r²SCAN run on Cu4Au3Ga4 [P1] finished: Cu 3d projected DOS at the Fermi level (states/eV per Cu atom) = 0.099, Au 5d projected DOS at the Fermi level (states/eV per Au atom) = 0.088, Ga 4s projected DOS at the Fermi level (states/eV per Ga atom) = 0.098, Ga 4p projected DOS at the Fermi level (states/eV per Ga atom) = 0.30
r²SCAN run on Dy11In6Si4 [I4/mmm] finished: Dy 5d projected DOS at the Fermi level (states/eV per Dy atom) = 0.53, In 5s projected DOS at the Fermi level (states/eV per In atom) = 0.024, In 5p projected DOS at the Fermi level (states/eV per In atom) = 0.43, Si 3p projected DOS at the Fermi level (states/eV per Si atom) = 0.14
r²SCAN run on orthorhombic LaCoGe2 [Cmmm] finished: La 5d projected DOS at the Fermi level (states/eV per La atom) = 0.31, La 4f projected DOS at the Fermi level (states/eV per La atom) = 0.062, Co 3d projected DOS at the Fermi level (states/eV per Co atom) = 0.67, Ge 4s projected DOS at the Fermi level (states/eV per Ge atom) = 0.020, Ge 4p projected DOS at the Fermi level (states/eV per Ge atom) = 0.20
r²SCAN run on rhombohedral MnScSe3 [R-3] finished: Mn 3d projected DOS at the Fermi level (states/eV per Mn atom) = 0.39, Sc 3d projected DOS at the Fermi level (states/eV per Sc atom) = 0.16, Se 4p projected DOS at the Fermi level (states/eV per Se atom) = 0.40